SrAu2GaAl (P4/nmm, #129) was studied in r2SCAN, where its L* (CIELAB colour) equals 89, its CIELAB a* equals 0.00, its CIE 1976 b* coordinate equals 4 and its C*_ab equals 4.
Within r2SCAN, Ca2PdSi3 (P6/mmm, #191) is found to have a plasma energy of 3.26 eV, a √⟨v_F²⟩ of 5.95 ×10⁵ m/s, a ρλ of 29.0 ×10⁻¹⁶ Ω m², a smallest intraband plasma frequency of 2.89 eV, a maximum plasma frequency of 3.88 eV and a figure of merit ρλ along the optimal transport axis of 19.1 ×10⁻¹⁶ Ω m².
The point defect B_i in wurtzite boron phosphide was studied in r2SCAN with HSE06 band edges, where its N_unpaired (q = +1) equals 0.00, its N_unpaired (q = 0) equals 1 and its N_unpaired (q = -1) equals 0.00.
Pd6AuBi2 (C2/m) was studied in r2SCAN, where its small-sphere absorption in water over the 400–700 nm range equals 16 μm²/μm³ and its small-sphere absorption in water over the 700–1350 nm range equals 5.1 μm²/μm³.